manganese disulfide in Pnnm / AM05 / total magnetic moment: 0.00 μB/formula unit
Hf6SiBr12 in R-3 / r2SCAN+rVV10 / total magnetic moment: 0.00 μB/formula unit
monoclinic lead selenate / DFT-HSE06 / total magnetic moment: 0.00 μB/formula unit
YCuTe2 in P3m1 / DFT-r2SCAN / total magnetic moment: 0.00 μB/formula unit